[DFT (PBE)] tetragonal MnWAl₂ intermetallic (P4/mmm, #123): unit cell volume (4 atoms) = 58.05 Å³, volume per atom = 14.51 Å³
[PBE+U] monoclinic Cu₃CoF₆ (copper cobalt fluoride) (P2₁/c, #14): conventional cell volume = 253.4 Å³, number of formula units Z = 2
[r2SCAN+rVV10] rock-salt SrO (Fm-3m): volume of the unit cell = 135.8 Å³, number of atoms in the cell = 8
[HISS+SOC] orthorhombic Ti₄PdAg intermetallic (Cmmm, #65): unit-cell volume = 196.9 Å³, number of atoms in the cell = 12
[rigid-ion Morse (force field)] monoclinic MgZn₇O₈ (magnesium zinc oxide) (Cm, #8): volume of the conventional unit cell = 373.8 Å³, number of atoms in the cell = 32
[r2SCAN+rVV10] monoclinic CePt₂In₂ intermetallic (P2₁/m, #11): conventional cell volume (Z = 4) = 415.6 Å³
[r2SCAN meta-GGA] scheelite-type yttrium arsenate: unit cell volume = 280.1 Å³, number of atoms in the cell = 24
[DFT (PBEsol)] Cd2Hg2Zn4SeS7 (Pm): volume of the unit cell = 359.6 Å³, number of atoms in the cell = 16
[r2SCAN meta-GGA] tetragonal AsSiTe₂Zr₂ (P4̄m2, #115): unit cell volume (Z = 1) = 145.1 Å³
[r2SCAN meta-GGA] monoclinic NaAl(SO₄)₂ (sodium aluminium sulfate) (C2/m, #12): cell volume (Z = 2) = 278.6 Å³
[SevenNet-l3i5 (machine-learned potential)] orthorhombic BaNi₂Ga₅ intermetallic (Immm, #71): volume of the conventional unit cell = 298.9 Å³, number of atoms in the cell = 16
[SCAN] hexagonal Co₆Ge₅SiZr (P6mm, #183): cell volume (Z = 1) = 163.8 Å³